Calculated properties

Cs₂MgF₄ [I4/mmm, #139]
functional: r2SCAN meta-GGA
unit cell volume (Z = 2): 257.6 Å³
volume per atom: 18.40 Å³

Al₃B₄ [R3̄m, #166]
functional: DFT-LDA
unit cell volume (hexagonal axes): 198.0 Å³
number of formula units Z: 3
volume per atom: 9.430 Å³